Computed values

| Crystal | Symmetry | Functional | Result |
|---|---|---|---|
| BaLaCu2O5 | P4/mmm, tetragonal | r2SCAN meta-GGA | field gradient Vzz (Ba) 7.95 ×10²¹ V/m²; field gradient's asymmetry (Ba) 0.00; quadrupole coupling size (Ba) 45.4 MHz; highest NQR line (Ba) 22.7 MHz; field gradient Vzz (La) -11.8 ×10²¹ V/m²; field gradient's asymmetry (La) 0.00 |
| Cu2Sn3 | R-3c, rhombohedral | r2SCAN meta-GGA | field gradient Vzz (Cu) -2.24 ×10²¹ V/m²; field gradient's asymmetry (Cu) 0.00; quadrupole coupling size (Cu) 11.9 MHz; highest NQR line (Cu) 5.95 MHz; field gradient Vzz (Sn) 15.9 ×10²¹ V/m²; field gradient's asymmetry (Sn) 0.23 |
| La2Ir2Ag | Immm, orthorhombic | r2SCAN meta-GGA | field gradient Vzz (La) 9.55 ×10²¹ V/m²; quadrupole coupling size (La) 47.6 MHz; highest NQR line (La) 10.0 MHz; field gradient Vzz (Ag) 17.2 ×10²¹ V/m²; field gradient's asymmetry (Ag) 0.59 |
| A15 Nb3Pb | Pm-3n, cubic | r2SCAN meta-GGA | field gradient Vzz (Nb) 2.60 ×10²¹ V/m²; field gradient's asymmetry (Nb) 0.00; quadrupole coupling size (Nb) 20.1 MHz; highest NQR line (Nb) 3.35 MHz; field gradient Vzz (Pb) 0.00 ×10²¹ V/m² |
| Hf3NbZn8 | R3m, rhombohedral | r2SCAN meta-GGA | field gradient Vzz (Nb) -2.84 ×10²¹ V/m²; field gradient's asymmetry (Nb) 0.00; quadrupole coupling size (Nb) 22.0 MHz; highest NQR line (Nb) 3.66 MHz |
| Na3LaU2Te6 | C2/m, monoclinic | r2SCAN+rVV10 | field gradient Vzz (La) 1.48 ×10²¹ V/m²; field gradient's asymmetry (La) 0.08; quadrupole coupling size (La) 7.36 MHz; highest NQR line (La) 1.58 MHz |
| Na3CoIn3O8 | R-3m, rhombohedral | r2SCAN+U | field gradient Vzz (Na) -1.01 ×10²¹ V/m²; field gradient's asymmetry (Na) 0.44; quadrupole coupling size (Na) 2.54 MHz; highest NQR line (Na) 1.31 MHz; field gradient Vzz (Co) 13.5 ×10²¹ V/m²; field gradient's asymmetry (Co) 0.00 |
| Hf6O | P-31m, trigonal | r2SCAN meta-GGA | field gradient Vzz (Hf) -7.04 ×10²¹ V/m²; field gradient's asymmetry (Hf) 0.93; quadrupole coupling size (Hf) 574 MHz; highest NQR line (Hf) 112 MHz; field gradient Vzz (O) -0.23 ×10²¹ V/m²; field gradient's asymmetry (O) 0.00 |